We ran r2SCAN+rVV10 on a neutral vacancy on the carbon sublattice in C₂H₆ClCuN₇ in P2₁/c (Wyckoff position 4e at (0.43, 0.18, 0.5), C-rich limit) and found that its formation energy before geometry optimization is 8.95 eV and its change in total magnetic moment is 0.0 μ_B.
When Mg₂Ni₂Ga in C2/c is calculated with r2SCAN, the elastic stiffness constant C11 is 171 GPa, the elastic stiffness constant C12 is 59.2 GPa, the elastic stiffness constant C13 is 70.5 GPa, the elastic stiffness constant C22 is 127 GPa, the elastic stiffness constant C23 is 60.9 GPa and the elastic stiffness constant C33 is 136 GPa.